First-principles data

| Crystal | Symmetry | Functional | Unit cell volume [Å³] | Number of atoms in the cell | Volume per atom [Å³] |
|---|---|---|---|---|---|
| CoPbO₆At | P312, trigonal | PET-MAD-S 1.6 (machine-learned potential) | 123.9 | 9 | 13.76 |